Calculated properties

Task: estimate the r²SCAN+rVV10 result for Ag₂SeS (space group R-3m).
Answer: magnetic moment per formula unit 0.00 μB